With r2SCAN, we obtain for a random alloy of Gd3Nb0.7Sb0.3O7 [Cmcm, No. 63] (remark: The cell didn't keep the structure that is given, since the atoms of one kind of site moved 0.22 Å together, so its values are those of a distorted form) a mean sizes of spin moments in atomic spheres (Gd) of 6.85 μB.

Calculations on a random alloy of MnPt0.75Ir0.25 [P4/mmm] with r2SCAN yield a mean sizes of spin moments in atomic spheres (Mn) of 3.93 μB.

Calculations on a random alloy of V0.75Mo0.25P4 [C2/c, No. 15] with r2SCAN yield a mean sizes of spin moments in atomic spheres (Mo) of 0.16 μB and a mean sizes of spin moments in atomic spheres (V) of 1.52 μB.